{"formula": "HfSiS", "sg": "P4/nmm", "xc": "PET-OMAD-S (machine-learned potential)", "unit cell volume [Å³]": 97.25, "number of formula units Z": 2, "volume per atom [Å³]": 16.21}